{"compound": "Sc6TeSe3S2", "space_group": "No. 12", "method": "DFT-r2SCAN", "electrons per atom (filled shells, Sc 3d)": 2.0, "band centre from the Fermi level (filled shells, Sc 3d) [eV]": -3.21, "electrons per atom (filled shells, Te 5s)": 1.7, "band centre from the Fermi level (filled shells, Te 5s) [eV]": -13.02, "electrons per atom (filled shells, Te 5p)": 4.7, "band centre from the Fermi level (filled shells, Te 5p) [eV]": -4.55}
{"compound": "Y2RhPt3Ge4", "space_group": "No. 115", "method": "DFT-r2SCAN", "electrons per atom (filled shells, Y 4d)": 2.0, "band centre from the Fermi level (filled shells, Y 4d) [eV]": -2.83, "electrons per atom (filled shells, Rh 4d)": 8.4, "band centre from the Fermi level (filled shells, Rh 4d) [eV]": -3.00, "electrons per atom (filled shells, Pt 5d)": 8.9, "band centre from the Fermi level (filled shells, Pt 5d) [eV]": -4.30}
{"compound": "Sc2AgSn", "space_group": "No. 123", "method": "DFT-r2SCAN", "electrons per atom (filled shells, Sc 3d)": 1.9, "band centre from the Fermi level (filled shells, Sc 3d) [eV]": -1.70, "electrons per atom (filled shells, Ag 4d)": 9.8, "band centre from the Fermi level (filled shells, Ag 4d) [eV]": -5.18, "electrons per atom (filled shells, Sn 5s)": 1.5, "band centre from the Fermi level (filled shells, Sn 5s) [eV]": -7.88}
{"compound": "Na2BaCd2Sn2", "space_group": "No. 166", "method": "DFT-r2SCAN", "electrons per atom (filled shells, Ba 5p)": 6.0, "band centre from the Fermi level (filled shells, Ba 5p) [eV]": -14.13, "electrons per atom (filled shells, Cd 4d)": 10, "band centre from the Fermi level (filled shells, Cd 4d) [eV]": -9.29, "electrons per atom (filled shells, Sn 5s)": 1.7, "band centre from the Fermi level (filled shells, Sn 5s) [eV]": -7.13}
{"compound": "C24H20N2O12", "space_group": "No. 2", "method": "r2SCAN+rVV10", "electrons per atom (filled shells, C 2p)": 2.5, "band centre from the valence band top (filled shells, C 2p) [eV]": -4.68, "electrons per atom (filled shells, H 1s)": 0.6, "band centre from the valence band top (filled shells, H 1s) [eV]": -6.25, "electrons per atom (filled shells, O 2p)": 4.7, "band centre from the valence band top (filled shells, O 2p) [eV]": -3.40}
{"compound": "LiPbBiF8", "space_group": "No. 82", "method": "DFT-r2SCAN", "electrons per atom (filled shells, Pb 6s)": 0.8, "band centre from the valence band top (filled shells, Pb 6s) [eV]": -6.84, "electrons per atom (filled shells, Pb 6p)": 0.7, "band centre from the valence band top (filled shells, Pb 6p) [eV]": -3.95, "electrons per atom (filled shells, Bi 6s)": 1.9, "band centre from the valence band top (filled shells, Bi 6s) [eV]": -6.73}
{"compound": "MgCo2SbO6", "space_group": "R3", "method": "r2SCAN+U", "electrons per atom (filled shells, O 2p)": 5.1, "band centre from the valence band top (filled shells, O 2p) [eV]": -3.17}
{"compound": "PtCrSe4", "space_group": "No. 12", "method": "r2SCAN+rVV10", "electrons per atom (filled shells, Pt 5d)": 8.4, "band centre from the Fermi level (filled shells, Pt 5d) [eV]": -3.87, "electrons per atom (filled shells, Cr 3d)": 4.8, "band centre from the Fermi level (filled shells, Cr 3d) [eV]": -1.88, "electrons per atom (filled shells, Se 4p)": 4.3, "band centre from the Fermi level (filled shells, Se 4p) [eV]": -2.97}
{"compound": "La2CuSiN", "space_group": "No. 11", "method": "DFT-r2SCAN", "electrons per atom (filled shells, La 5d)": 1.8, "band centre from the Fermi level (filled shells, La 5d) [eV]": -2.44, "electrons per atom (filled shells, La 4f)": 0.2, "band centre from the Fermi level (filled shells, La 4f) [eV]": -2.03, "electrons per atom (filled shells, Cu 3d)": 9.6, "band centre from the Fermi level (filled shells, Cu 3d) [eV]": -3.49}
{"compound": "FrOH·H2O", "space_group": "No. 38", "method": "DFT-r2SCAN", "electrons per atom (filled shells, O 2p)": 5.1, "band centre from the valence band top (filled shells, O 2p) [eV]": -2.26, "electrons per atom (filled shells, H 1s)": 0.4, "band centre from the valence band top (filled shells, H 1s) [eV]": -6.19}
{"compound": "TlAc2InO6", "space_group": "P21/c", "method": "DFT-r2SCAN", "electrons per atom (filled shells, Tl 6s)": 0.7, "band centre from the valence band top (filled shells, Tl 6s) [eV]": -5.45, "electrons per atom (filled shells, Tl 6p)": 0.7, "band centre from the valence band top (filled shells, Tl 6p) [eV]": -2.65, "electrons per atom (filled shells, In 5s)": 0.5, "band centre from the valence band top (filled shells, In 5s) [eV]": -4.64}
{"compound": "Pd2AuGa4", "space_group": "C2/m", "method": "DFT-r2SCAN", "electrons per atom (filled shells, Ga 4p)": 2.0, "band centre from the Fermi level (filled shells, Ga 4p) [eV]": -3.68}